First-principles data

C14 Laves phase SmRu2(10-10) (Sm2Ru-terminated, with 2 Ru beneath) was studied in r²SCAN, where its surface energy equals 1.76 J/m².
Within r²SCAN, C36 ZrFe2(10-10) is found to have a surface energy of 2.40 J/m².
Within r²SCAN, La3AlGe(011) (No. 69) is found to have a surface energy of 0.95 J/m².
Within r²SCAN, Fe2TiO5(010) (No. 63) is found to have a surface energy of 0.93 J/m².